DFT results

Q: What does HSE06 give for Cs<sub>2</sub>KScBr<sub>6</sub> (space group Fm-3m, cubic)?
A: The calculated minimum direct energy gap is 4.71 eV and the calculated band gap including spin-orbit coupling is 4.61 eV.

Task: estimate the HSE06 result for a (100) thin film of ScHfSn (thickness ≈ 8 Å, indexed as {110} in the underlying tetragonal cell, Lu substituted for the outermost Sc).
Answer: calculated band gap 0.00 eV

Task: estimate the r2SCAN result for Nb<sub>6</sub>Ru<sub>2</sub>Al (space group C2/m, monoclinic).
Answer: avg. Bader vol. (Nb) 15.9 Å^3, avg. Bader vol. (Ru) 20.8 Å^3 and avg. Bader vol. (Al) 11.2 Å^3

Task: estimate the r²SCAN+rVV10 result for InSbO3 (space group P21/c).
Answer: calculated minimum direct energy gap 2.44 eV